| Crystal | Symmetry | Theory | Result |
|---|---|---|---|
| BaY | P-3m1 | DFT-r2SCAN | conventional cell volume (4 atoms) 174.5 Å³ |
| In2Cs3Cl9 | No. 167 | r²SCAN+rVV10 | conventional cell volume (hexagonal axes, 84 atoms) 2491 Å³ |
| CsRbLi2SnSe4 | P2 | DFT-HSE06 | volume of the conventional unit cell (Z = 1) 285.0 Å³ |
| NbRb2I4Br2 | No. 12 | r²SCAN+rVV10 | volume of the conventional unit cell (Z = 2) 677.2 Å³ |
| Be3Se2S | No. 12 | DFT (LDA) | cell volume (Z = 4) 401.4 Å³ |
| AgNaCl2 | No. 123 | DFT-PBEsol | cell volume V (4 atoms) 83.11 Å³ |
| Li3TeS3Cl | No. 160 | r²SCAN+rVV10 | volume of the conventional unit cell (hexagonal axes, Z = 3) 539.0 Å³; volume per atom 22.46 Å³ |
| La6CN2F3 | No. 12 | DFT-r2SCAN | unit-cell volume 449.8 Å³; number of formula units Z 2 |
| Zr7HfN8O4 | No. 44 | DFT-HSE06 | cell volume 702.8 Å³; number of formula units Z 2 |
| Fr2NaInAs2 | Ibam | r²SCAN+rVV10 | cell volume (24 atoms) 811.2 Å³ |
| AlB2Sb3 | No. 186 | r²SCAN+D4 | unit cell volume (Z = 2) 257.5 Å³ |
| Y2TaNbN4O2 | C2 | MACE-MPA-0+D3(BJ) (machine-learned potential) | volume of the unit cell (20 atoms) 251.4 Å³; volume per atom 12.57 Å³ |